trigonal Zn2Al2Se3Te2 in No. 164 by r²SCAN+D3(BJ) (remark: doubtful: two programs disagree under rVV10) → direction-averaged hole mass mh (harmonic mean) 0.630 m₀
rhombohedral yttrium molybdenum oxide Y6MoO12 in No. 148 by r²SCAN (remark: doubtful) → direction-averaged hole mass mh (harmonic mean) 2.179 m₀
tetragonal Al3As2Sb in No. 119 by WC → direction-averaged hole mass mh (harmonic mean) 0.203 m₀
MgCs2SiTeSe3 in Cm by AK13 → direction-averaged hole mass mh (harmonic mean) 0.995 m₀, optical transition energy (median) 7.182 eV
Pb2SiS4 in Ama2 by r²SCAN → direction-averaged hole mass mh (harmonic mean) 0.957 m₀
orthorhombic C2HCl5 in No. 62, 1.5 GPa by r²SCAN+D4 → direction-averaged hole mass mh (harmonic mean) 2.771 m₀
Mg3MoN4 in Pmn21, -0.75% biaxial strain in the (010) plane by GGA-PBEsol (remark: doubtful) → direction-averaged hole mass mh (harmonic mean) 1.644 m₀
trigonal yttrium scandium copper oxide YScCu2O4 in No. 164, (0001) in-plane biaxial strain of -3.6% by TASK (remark: doubtful) → direction-averaged hole mass mh (harmonic mean) 1.571 m₀
BaBi2S4 in R-3m by r²SCAN+rVV10 → direction-averaged hole mass mh (harmonic mean) 0.907 m₀
tetragonal lanthanum gold oxide LaAuO in No. 129 by MS0 (remark: doubtful: the gap is so narrow that the bands may be inverted) → direction-averaged hole mass mh (harmonic mean) 0.677 m₀
orthorhombic cesium niobium oxide Cs3NbO4 in No. 44, (001) in-plane biaxial strain of -0.75% by r²SCAN (remark: doubtful) → direction-averaged hole mass mh (harmonic mean) 4.971 m₀
trigonal HfSn2SSe5 in No. 156 by rVV10 → direction-averaged hole mass mh (harmonic mean) 0.655 m₀
Sr3SiO in Pnma, +6.75% shear strain between [010] and [001] by GGA-PBEsol (remark: doubtful: the gap is so narrow that the bands may be inverted) → direction-averaged hole mass mh (harmonic mean) 0.156 m₀
tetragonal LaYO2Te in No. 107, (001) in-plane biaxial strain of -1.6% by GGA-PBEsol → direction-averaged hole mass mh (harmonic mean) 0.438 m₀, E_strain 6.120 meV atom⁻¹, average in-plane stress (σxx + σyy)/2 (tensile > 0) -3.119 GPa
orthorhombic scandium vanadate in No. 63 by GGA-PBEsol (remark: doubtful) → direction-averaged hole mass mh (harmonic mean) 1.921 m₀
rhombohedral scandium indium nitride ScInN2 in No. 160 by LDA → direction-averaged hole mass mh (harmonic mean) 0.518 m₀
tetragonal rubidium sodium selenide RbNaSe in No. 129 by LDA → direction-averaged hole mass mh (harmonic mean) 1.017 m₀
monoclinic potassium lithium zinc oxide KLiZn3O4 in No. 8, (001) in-plane biaxial strain of +1.5% by GGA-PBEsol → direction-averaged hole mass mh (harmonic mean) 0.937 m₀, E_strain 1.941 meV atom⁻¹, average in-plane stress (σxx + σyy)/2 (tensile > 0) 1.779 GPa
hexagonal rubidium cadmium phosphide RbCdP in No. 194 by r²SCAN → direction-averaged hole mass mh (harmonic mean) 0.130 m₀
wurtzite cadmium telluride, (10-10) in-plane biaxial strain of +0.8% by GLLB-SC → direction-averaged hole mass mh (harmonic mean) 0.242 m₀ [observed: unstrained CdTe (zincblende, F-43m): hole mass 0.63 m_e (300 K)]
AuCd2AlSe4 in I-42m by N12 → direction-averaged hole mass mh (harmonic mean) 0.156 m₀, Hill shear modulus 16.78 GPa, isotropic Young's modulus in the Voigt–Reuss–Hill (VRH) scheme 45.75 GPa, second-order elastic constant C11 71.43 GPa, second-order elastic constant C12 48.28 GPa
rhombohedral Ga2Al5P4As3 in No. 160, (10-10) in-plane biaxial strain of +1% by GGA-PBEsol → direction-averaged hole mass mh (harmonic mean) 0.227 m₀, E_strain 2.036 meV atom⁻¹, average in-plane stress (σxx + σyy)/2 (tensile > 0) 1.556 GPa
MgZn3Se4 in P-4m2 by BLYP → direction-averaged hole mass mh (harmonic mean) 0.385 m₀, Hill shear modulus 24.27 GPa, isotropic Young's modulus in the Voigt–Reuss–Hill (VRH) scheme 63.64 GPa, second-order elastic constant C11 92.57 GPa, second-order elastic constant C12 27.12 GPa
orthorhombic Ge2HfSiO8 in No. 47 by r²SCAN → direction-averaged hole mass mh (harmonic mean) 1.742 m₀, Hill shear modulus 140.3 GPa, isotropic Young's modulus in the Voigt–Reuss–Hill (VRH) scheme 356.0 GPa, Poisson's ratio from the Hill-averaged bulk and shear moduli 0.268, aggregate compressional wave velocity VP 8.082 km s⁻¹, isotropic aggregate VS 4.548 km s⁻¹
Cd8S6TeSe in Pm by r²SCAN → direction-averaged hole mass mh (harmonic mean) 0.391 m₀
triclinic InAl2GaP2Sb2 in No. 1 by r²SCAN → direction-averaged hole mass mh (harmonic mean) 0.211 m₀, Hill shear modulus 38.06 GPa, isotropic Young's modulus in the Voigt–Reuss–Hill (VRH) scheme 95.77 GPa, enthalpy of mixing ΔH_mix from the C2 end members InGa3P2Sb2 and InAl3P2Sb2 2.309 meV atom⁻¹, Poisson's ratio from the Hill-averaged bulk and shear moduli 0.258, empirically estimated Vickers hardness 5.747 GPa
monoclinic lithium tantalum niobium oxide LiTaNb2O8 in No. 8 by r²SCAN (remark: doubtful) → direction-averaged hole mass mh (harmonic mean) 3.788 m₀
KRhS2 in P-3m1 by r²SCAN → direction-averaged hole mass mh (harmonic mean) 1.330 m₀
tetragonal Cs2PbCl3I in No. 107 by GGA-PBEsol → direction-averaged hole mass mh (harmonic mean) 0.382 m₀, highest Gamma-point phonon wavenumber of the calculated cell 172.9 cm-1
Sr6SnO8 in Fm-3m by GGA-PBEsol → direction-averaged hole mass mh (harmonic mean) 1.237 m₀, Hill shear modulus 54.33 GPa, isotropic Young's modulus in the Voigt–Reuss–Hill (VRH) scheme 136.0 GPa, second-order elastic constant C11 172.5 GPa, second-order elastic constant C12 50.81 GPa
Rb2NaIrCl6 in I4/m by r²SCAN (remark: doubtful) → direction-averaged hole mass mh (harmonic mean) 2.437 m₀
SrSiSO6 in P312 by GGA-PBEsol (remark: doubtful) → direction-averaged hole mass mh (harmonic mean) 4.652 m₀